{"compound": "monoclinic NiCrO(AsO4)", "space_group": "C2/c, #15", "method": "HSE06", "cell volume V [Å³]": 365.8, "number of formula units Z": 4}
{"compound": "γ′-Pt3Al", "method": "HISS+SOC", "cell volume V [Å³]": 57.65, "number of atoms in the cell": 4}
{"compound": "trigonal BaYCu2Pb2", "space_group": "P-3m1, #164", "method": "r²SCAN", "cell volume V [Å³]": 158.6, "number of formula units Z": 1, "volume per atom [Å³]": 26.43}
{"compound": "trigonal HgZnSe2", "space_group": "P3m1, #156", "method": "Stillinger-Weber (force field)", "cell volume V (4 atoms) [Å³]": 101.1}
{"compound": "hexagonal La2Te2HF", "space_group": "P-6m2, #187", "method": "PBEsol", "cell volume V (6 atoms) [Å³]": 135.9, "volume per atom [Å³]": 22.64}
{"compound": "Sr2Au6Sn", "space_group": "Fm-3m", "method": "r²SCAN", "cell volume V [Å³]": 860.6, "number of atoms in the cell": 36, "volume per atom [Å³]": 23.91}
{"compound": "rhombohedral Mg2Cd2SeS3", "space_group": "R-3m, #166", "method": "r²SCAN+rVV10", "cell volume V (hexagonal axes) [Å³]": 466.3, "number of formula units Z": 3}
{"compound": "rhombohedral YCd2AsO6", "space_group": "R3, #146", "method": "PBEsol", "cell volume V (hexagonal axes) [Å³]": 361.1, "number of formula units Z": 3, "volume per atom [Å³]": 12.04}
{"compound": "rhombohedral AgScSe2", "space_group": "R3m, #160", "method": "r²SCAN+rVV10", "cell volume V (hexagonal axes, 12 atoms) [Å³]": 281.0, "volume per atom [Å³]": 23.42}
{"compound": "monoclinic ErTiO3Br", "space_group": "C2/m, #12", "method": "r²SCAN", "cell volume V (24 atoms) [Å³]": 369.6}
{"compound": "β-silver iodide", "space_group": "P63mc, #186", "method": "r²SCANh", "cell volume V [Å³]": 142.9, "number of formula units Z": 2}
{"compound": "rhombohedral trisodium phosphate", "space_group": "R3c, #161", "method": "r²SCAN", "cell volume V (hexagonal axes) [Å³]": 602.9, "number of atoms in the cell": 48}
{"compound": "cubic perovskite CsCaCl3", "space_group": "Pm-3m", "method": "HSE06", "cell volume V [Å³]": 161.4, "number of formula units Z": 1, "volume per atom [Å³]": 32.27}
{"compound": "monoclinic Sr2In2Bi2P", "space_group": "C2/m, #12", "method": "r²SCAN+rVV10", "cell volume V (Z = 2) [Å³]": 427.7}
{"compound": "tetragonal Al4PAsSb2", "space_group": "I-42m, #121", "method": "LDA", "cell volume V (16 atoms) [Å³]": 392.9}
{"compound": "Ca2Bi2(PO4)3Cl", "space_group": "P1", "method": "r²SCAN+rVV10", "cell volume V (Z = 1) [Å³]": 283.8, "volume per atom [Å³]": 14.19}
{"compound": "monoclinic PbCePdS3", "space_group": "P21/m, #11", "method": "r²SCAN", "cell volume V [Å³]": 296.8, "number of formula units Z": 2}
{"compound": "cubic GeSn5N8", "space_group": "F-43m, #216", "method": "PET-OMAD-S (machine-learned potential)", "cell volume V [Å³]": 707.6, "number of formula units Z": 4}
{"compound": "trigonal Mo6O17", "space_group": "P-3m1, #164", "method": "r²SCAN+rVV10", "cell volume V [Å³]": 329.8, "number of formula units Z": 1, "volume per atom [Å³]": 14.34}
{"compound": "MoBe2C2", "space_group": "P63/mmc", "method": "PBE", "cell volume V [Å³]": 163.0, "number of formula units Z": 4}
{"compound": "La2Pd", "space_group": "Pnma", "method": "r²SCAN", "cell volume V [Å³]": 351.0, "number of atoms in the cell": 12}
{"compound": "tetragonal BaLaOF3", "space_group": "P4/nmm, #129", "method": "r²SCAN", "cell volume V [Å³]": 213.0, "number of atoms in the cell": 12}
{"compound": "tetragonal Y2ZnIn", "space_group": "I4/mmm, #139", "method": "PET-OMat-S (machine-learned potential)", "cell volume V [Å³]": 198.9, "number of formula units Z": 2}
{"compound": "hexagonal Ge2MoN4", "space_group": "P63, #173", "method": "r²SCAN", "cell volume V (Z = 2) [Å³]": 231.6, "volume per atom [Å³]": 16.54}